Q: What does r2SCAN+rVV10 give for triclinic C10H12FeN6O2PdS4 (P-1, #2)?
A: The energy of formation is -0.11 eV per atom.

Task: estimate the DFT-HSE06 result for a complex of a substitutional Ge impurity and interstitial C in cubic C (Fd-3m, #227) (remark: Ge_C–C_i(-2) may not be converged).
Answer: binding energy (positive if they attract) (Fermi level at the conduction band's bottom) 2.63 eV

Q: What does DFT-r2SCAN give for monoclinic CuF5Y (C2/c, #15)?
A: The mean phonon frequency (Y) is 202 cm-1, the mean phonon frequency (Cu) is 217 cm-1 and the mean phonon frequency (F) is 275 cm-1.

Task: estimate the r2SCAN with HSE06 band edges result for V3Rh on Si(001) (remark: this method failed its lab check).
Answer: electron barrier 0.53 eV and hole barrier 0.58 eV

Task: estimate the DFT-HSE06 result for monoclinic Gd2Mo3O12 (C2/c, #15) (remark: the magnetic order is undecided).
Answer: net moment 0.00 μB per atom

Q: What does r2SCAN+rVV10 shifted to the HSE06 gap give for orthorhombic CH7ClCuN2O6 (Pnma, #62)?
A: The refractive index at long wavelengths is 1.59, the electronic permittivity is 2.53, the refractive index at 589 nm is 1.61, the birefringence at long wavelengths is 0.053, the birefringence at 589 nm is 0.056 and the Abbe number is 48.

Q: What does DFT-r2SCAN give for monoclinic Ba2O5Po (C2/c, #15)?
A: The energy above hull is 7 meV/atom, the cohesive energy is 4.58 eV/atom, the density is 6.86 g/cm³ and the formation energy with spin-orbit coupling is -1.934 eV/atom.

Q: What does DFT-r2SCAN give for tetragonal Co3Pd5 (P4/mmm, #123)?
A: The highest mode slope is 3.0 cm-1/GPa, the highest mode Gruneisen parameter is 2.21, the least Gruneisen parameter of modes from 50 cm-1 is 2.1 and the bulk modulus is 178 GPa.

Q: What does PET-MAD-S 1.6 (machine-learned potential) give for hexagonal AsNa3Sb2Sr3 (P-62m, #189)?
A: The shear modulus (Hill average) is 23.80 GPa, the Young's modulus (Hill average) is 57.01 GPa, the elastic constant C11 is 57.82 GPa, the elastic constant C12 is 16.54 GPa, the elastic constant C13 is 16.20 GPa and the elastic constant C33 is 70.60 GPa.

Q: What does HSE06 with spin-orbit coupling where it matters, averaged at 300 K, over all directions give for monoclinic CdI6Sn2 (C2/m, #12)?
A: The mean hole mass in HSE06 is 1.64 mₑ.

Task: estimate the r2SCAN+rVV10 result for ZrO2-terminated BaZrO3(001) with a W(110) overlayer (remark: this method failed a lab check: a work of adhesion's change between two substrates).
Answer: work of separation 1.66 J/m², work of adhesion (at most twice the metal's surface energy) 1.66 J/m² and contact angle 125 degrees

Task: estimate the DFT-r2SCAN result for CaPd3Al2 (P6/mmm).
Answer: field gradient Vzz (Ca) 1.31 ×10²¹ V/m², field gradient's asymmetry (Ca) 0.00, quadrupole coupling size (Ca) 1.29 MHz, highest NQR line (Ca) 0.277 MHz, field gradient Vzz (Pd) -7.28 ×10²¹ V/m² and field gradient's asymmetry (Pd) 0.43

Task: estimate the DFT-r2SCAN result for monoclinic As2GeSSc4 (P2/m, #10).
Answer: nearest neighbours (Sc–Ge) 2.69 Å, nearest neighbours (Sc–S) 2.70 Å and nearest neighbours (Sc–As) 2.71 Å

Task: estimate the DFT-r2SCAN result for orthorhombic Mn3Ru4V (Pmmm, #47) (remark: metallic, and in good metals electrons carry most of the heat).
Answer: bulk over shear modulus 1.91, longitudinal sound speed 6.19 km/s, transverse sound speed 3.44 km/s, mean sound speed 3.83 km/s, Debye temperature 480 K and minimum lattice thermal conductivity 1.3 W/(m K)

Task: estimate the DFT-r2SCAN result for orthorhombic Al2CaGa6 (Immm, #71).
Answer: volume 19.5 Å³ per atom

Q: What does PBEsol+D3(BJ) give for tetragonal GeN4SiZn2 (I-4, #82) (biaxially strained by -3% in the (001) plane)?
A: The computed band gap is 2.77 eV.

Q: What does DFT-r2SCAN give for tetragonal AgLa8 (I4/mmm, #139)?
A: The reflectance (450 nm) is 74 %, the reflectance (550 nm) is 76 %, the reflectance (633 nm) is 75 % and the reflectance (650 nm) is 74 %.

Task: estimate the DFT-r2SCAN result for tetragonal Mo2Ta3 (I4/mmm, #139).
Answer: volume 16.9 Å³ per atom

Task: estimate the DFT-PBEsol result for Ag2Pd2AuSn (P1).
Answer: density of states within about 0.4 eV of the Fermi level 0.333 states/eV per atom, shear modulus (Hill average) 37.22 GPa, Young's modulus (Hill average) 103.0 GPa, highest zone-centre vibration of the computed cell 181.4 cm⁻¹, energy of mixing from Ag4AuSn and Pd4AuSn in the C2 structure -25.87 meV/atom and Poisson's ratio (Hill average) 0.384

Task: estimate the DFT-r2SCAN result for tetragonal MgNi8 (I4/mmm, #139).
Answer: states at the Fermi level 1.03 per eV per atom

Task: estimate the r2SCAN+rVV10 result for a film of Pb(110) on CaPtF6(11-20), fit 2.
Answer: shortest distance across 2.21 Å and interface dipole -2.85 eV

Task: estimate the MACE-MPA-0 (machine-learned potential) result for orthorhombic Ir2Ti (Cmmm, #65).
Answer: volume 14.8 Å³ per atom

Q: What does r2SCAN+rVV10 give for I4/m Ti5Se4(100) on F-43m BeS(110)?
A: The shortest distance across is 2.25 Å and the interface dipole is -0.209 eV.

Task: estimate the r2SCAN+rVV10 result for a-B0.896C0.104:H (33 at.% H, 1.481 g/cm3) (remark: a learned potential made the glass; the alloy has partly unmixed).
Answer: Cahill-Pohl minimum thermal conductivity at 300 K 1.7 W/(m K), Cahill-Pohl minimum thermal conductivity at high temperature 2.4 W/(m K), longitudinal speed of sound 8.13 km/s and transverse speed of sound 5.04 km/s

Task: estimate the DFT-r2SCAN result for tetragonal Fe3Pd (P4/mmm, #123).
Answer: states at the Fermi level 0.76 per eV per atom

Q: What does an optimally tuned hybrid (PBE-based, with a spin-orbit correction) give for LiScTe2 (R-3m)?
A: The computed excess of the least direct gap over the band gap, by the optimally tuned hybrid is 0.86 eV.

Q: What does DFT-r2SCAN give for the (100) facet of cubic AsZr (Fm-3m, #225)?
A: The work function is 3.75 eV.

Task: estimate the r2SCAN + spin-orbit coupling result for electron transport in hexagonal O2Si (P6_322, #182).
Answer: Seebeck coefficient at 300 K (doping 1e+18 per cm³) -421 μV/K, Seebeck coefficient at 300 K (doping 1e+19 per cm³) -229 μV/K and Seebeck coefficient at 300 K (doping 1e+20 per cm³) -77 μV/K

Q: What does HSE06 + spin-orbit coupling give for electron transport in triclinic AgPRb2S4 (P-1, #2)?
A: The highest power factor over relaxation time (300 K) is 9.5 ×10¹⁰ W/(m K² s), the highest power factor over relaxation time (600 K) is 20 ×10¹⁰ W/(m K² s) and the highest power factor over relaxation time (900 K) is 29 ×10¹⁰ W/(m K² s).

Task: estimate the DD-r2SCANH result for rhombohedral LaO6Ra2Sb (R-3, #148) (+1.5% [11-20] uniaxial strain).
Answer: computed band gap 6.73 eV

Task: estimate the DFT-r2SCAN result for Co8B3C (P422).
Answer: net moment 0.88 μB per atom

Task: estimate the DFT-r2SCAN result for rhombohedral AgCs3K2Sb2 (R-3m, #166) (biaxially strained by -2.4% in the (10-10) plane).
Answer: computed smallest direct gap 1.706 eV